First-principles data

NdGaTe2 (space group P21/m) / r2SCAN+rVV10 / E_form: -1.17 eV atom⁻¹
KNi₂CoO₆ (space group C2/c) / r2SCAN+U / E_form: -1.16 eV atom⁻¹